PET-MAD-S 1.6 (machine-learned potential) gives CdMg3S3Se [Amm2] a volume of the conventional unit cell of 386.9 Å³ and a number of atoms in the cell of 16.
r²SCAN predicts that intermetallic Os3Ir [P63/mmc] has a cell volume V (8 atoms) of 112.3 Å³.